1. Pd3In2As (Cmcm): r²SCAN ρλ figure of merit along the worst transport axis 16.2 ×10⁻¹⁶ Ω m²
2. monoclinic Pa<sub>8</sub>ZrS<sub>17</sub> (C2/m, monoclinic): r²SCAN ρλ figure of merit along the worst transport axis 127 ×10⁻¹⁶ Ω m², spin polarization of the current 100 %
3. Y4Fe4Co12B3C (P-6m2): r²SCAN ρλ figure of merit along the worst transport axis 22.8 ×10⁻¹⁶ Ω m²
4. monoclinic Sr<sub>2</sub>LuRhO<sub>6</sub> (P2<sub>1</sub>/c, monoclinic): r²SCAN ρλ figure of merit along the worst transport axis 40.7 ×10⁻¹⁶ Ω m², spin polarization of the current -100 %
5. tetragonal Zr<sub>2</sub>Co<sub>2</sub>Au (P4/mbm, tetragonal): r²SCAN ρλ figure of merit along the worst transport axis 18.3 ×10⁻¹⁶ Ω m²
6. orthorhombic Pd<sub>4</sub>InSi (Pnma, orthorhombic): r²SCAN ρλ figure of merit along the worst transport axis 18.1 ×10⁻¹⁶ Ω m²
7. tetragonal CeTiGe (P4/nmm, tetragonal): r²SCAN ρλ figure of merit along the worst transport axis 21.2 ×10⁻¹⁶ Ω m², spin polarization of the current -13 %
8. tetragonal SrPdAuGe<sub>2</sub> (I-4m2, tetragonal): r²SCAN ρλ figure of merit along the worst transport axis 14.4 ×10⁻¹⁶ Ω m²